Computed values

| Crystal | Space group | System | Method | Result |
|---|---|---|---|---|
| ZrTe5 | No. 63 | - | rev-vdW-DF2 | magnetic moment per atom 0.0 Bohr magnetons per atom |
| Cs3Rb2Cl3F2 | No. 139 | - | r2SCAN+rVV10 | energy above the hull (EAH) 76 meV per atom; cohesive energy Ec 3.47 eV/atom; density 3.36 g/cm^3 |
| Ba3S4I2(1 1 -1) surface | No. 15 | outermost layer I, subsurface Ba, from the bulk band edges | r2SCAN+rVV10 | surface ionization energy 5.0 eV |
| Sc2ZnSnO6 | No. 146 | +2% uniaxial strain along [0001] | DFT-PBEsol | E_strained − E_unstrained 2.520 meV per atom; tension-positive uniaxial stress 3.530 GPa |
| Be3ZnSe4 | No. 215 | at 10 GPa | DFT-HSE06 | calculated minimum direct energy gap 3.351 eV |
| BaVO3 | No. 221 | XPS Ba 3d5/2 signal | DFT-HSE06 | binding energy below the Fermi energy 773.46 eV |
| Ti2Ru7 | No. 69 | on the lattice of Ti2Co7 | r2SCAN+rVV10 | calculated bandgap 0.0 eV |
| C18Br6 | No. 43 | at 1.5 GPa | DD-RSH-CAM | calculated minimum direct energy gap 2.277 eV |
| Ti4CuZn | No. 123 | - | DFT-r2SCAN | free-carrier plasma frequency 3.00 eV; RMS Fermi velocity 2.77 ×10⁵ m/s; resistivity–mean free path product (ρλ) 16.2 ×10⁻¹⁶ Ω m²; ħω_p,min 2.53 eV; largest intraband plasma frequency 3.21 eV; best-axis ρλ 14.2 ×10⁻¹⁶ Ω m² |
| ScTi2Al5 | No. 123 | - | DFT-r2SCAN | calculated bandgap 0.0 eV |
| Co2NiPtAl4 | No. 25 | - | DFT-HSE06 | DOS within ~0.2 eV of EF 0.182 states/eV per atom; spin polarization P close to the Fermi level 15.30 %; highest spin magnetic moment among all atomic sites 1.314 μB |
| HgCdTe2 | P-4m2 | Hg on Te's site | the study of a defect in DD-RSH-CAM (with r2SCAN+rVV10's lattice and size correction) | DD-RSH-CAM donor ionization energy 0.14 eV; DD-RSH-CAM energy separation between the deepest defect level and the nearer of the VBM and CBM 0.14 eV |